Calculated properties

Task: estimate the r2SCAN result for CaRh2Ga3 in Cmcm, no. 63.
Answer: absorption cross section per unit volume of a small sphere in water from 400 to 700 nm 25 μm²/μm³ and absorption cross section per unit volume of a small sphere in water from 700 to 1350 nm 6.1 μm²/μm³

Q: What does r2SCAN + spin-orbit coupling give for InCrAsO6 in P4_2nm, no. 102?
A: The orbital moment per Cr atom (M ∥ c) is -0.028 μB and the local orbital moment on Cr for spin quantisation along the a axis is -0.033 μB.

Q: What does r2SCAN+rVV10 give for C6H8AgIN2 in P-1, no. 2?
A: The principal component of the electric field gradient at the silver site is -7.83 ×10²¹ V/m², the Ag-site field-gradient asymmetry parameter is 0.47, the principal component of the electric field gradient at the iodine site is -25.2 ×10²¹ V/m², the I-site field-gradient asymmetry parameter is 0.91, the absolute value of eQV_zz/h at the iodine nucleus is 419 MHz and the highest pure quadrupole resonance frequency of iodine is 112 MHz.

Q: What does r2SCAN give for MgZr3Ni8 in R3m, no. 160?
A: The n(Zr 4d) per atom summed over filled states is 3.2, the mean energy of the filled zirconium 4d states measured from the Fermi level is -2.72 eV, the n(Ni 3d) per atom summed over filled states is 8.8 and the mean energy of the filled nickel 3d states measured from the Fermi level is -2.22 eV.

Q: What does r2SCAN give for ErBe13 in Fm-3c, no. 226?
A: The L* (CIELAB colour) is 75, the CIE a* is -1, the CIELAB yellow-blue coordinate b* is 4 and the CIELAB chroma C* is 4.

Q: What does HSE06 give for a Pb-on-Na antisite defect in Na2PbI4 in Cmmm, no. 65?
A: The ε(+/-) − E_v is 2.74 eV, the E_c − ε(+/-) is 0.82 eV, the ε(-/2-) − E_v is 3.09 eV, the E_c − ε(-/2-) is 0.47 eV, the ε(2-/3-) − E_v is 3.51 eV and the E_c − ε(2-/3-) is 0.06 eV.

Q: What does r2SCAN+rVV10 give for CaCuMnTe3 in P2_1/m, no. 11?
A: The Mn spin moment magnitude (with SOC) is 4.20 μB and the total spin magnetization with SOC is 4.19 μB per formula unit.

Task: estimate the r2SCAN+rVV10 result for C8H2O4Br4 in C2/m, no. 12.
Answer: hole effective mass at 14° from [10−1] 2.1 m_e, m*_h,b 5.9 m_e and hole effective mass m_h* at 21° from the (001) normal 7.8 m_e

Q: What does r2SCAN+rVV10 give for TaTe3 in Cmcm, no. 63?
A: The layer exfoliation energy is 28.7 meV/Å^2, the energy of exfoliation is 114 meV atom⁻¹, the monolayer density of states at the Fermi level is 0.43 per eV per atom, the single-layer work function Φ is 4.93 eV and the vertical distance between the top and bottom atoms of a layer is 4.42 Å.

Q: What does RPA+ on HSE06's orbitals give for migration of the Ti interstitial in monoclinic ZrO2 (+2 charge state) (remark: If the spin changes on the way, to 2 unpaired electrons, the barrier in HSE06 could be as low as 2.35 eV; this method missed its lab check)?
A: The energy barrier to migration along [1 0 1] is 2.72 eV.

Q: What does PBEsol give for Be2Hg2ZnTe5 in I-4m2, no. 119?
A: The lowest optical phonon frequency at Γ (imaginary shown as negative) is 17.24 1/cm.

Task: estimate the r2SCAN result for Sc2ZrZn in P4/mmm, no. 123.
Answer: real part of the dielectric constant at a wavelength of 633 nm 0.98 and optical dielectric constant (imaginary part, 633 nm) 17

Q: What does r2SCAN+rVV10 give for C21H14IN in P-1?
A: The principal component of the electric field gradient at the nitrogen site is -7.76 ×10²¹ V/m², the N-site field-gradient asymmetry parameter is 0.12, the absolute value of eQV_zz/h at the nitrogen nucleus is 3.83 MHz, the highest pure quadrupole resonance frequency of nitrogen is 2.99 MHz, the principal component of the electric field gradient at the iodine site is 108 ×10²¹ V/m² and the I-site field-gradient asymmetry parameter is 0.10.

Q: What does r2SCAN give for the (1 0 1) facet of CrNi2Ir in I-4m2, no. 119 (terminated by half a plane of Ni over Cr)?
A: The E_vac − E_F is 4.38 eV.

Q: What does r2SCAN give for Pd3Cd2In2 in R-3m, no. 166?
A: The DOS at E_F is 0.29 per eV per atom.

Q: What does HSE12s give for YGe2 in P6/mmm, no. 191?
A: The average DOS within approximately ±0.2 eV of the Fermi level is 0.411 states/eV per atom and the avg. Fermi velocity v_F is 8.125 10⁵ m/s.